Crystal & Symmetry & Functional & Remark & Result \\
\hline
Ir2Ni10CuAu3 & Pmmm & DFT (PBEsol) & - & unit cell volume (Z = 1) 195.5 Å³ \\
TiFeNiAl & F-43m & r2SCAN meta-GGA & doubtful & unit cell volume (16 atoms) 199.0 Å³ \\
cobalt monoboride & Pnma & PET-OMat-S (machine-learned potential) & - & unit cell volume 62.14 Å³; number of formula units Z 4 \\
Ba3MgMn6Cu2As6Te2 & P3m1 & r2SCAN meta-GGA & - & unit cell volume 484.6 Å³; number of formula units Z 1 \\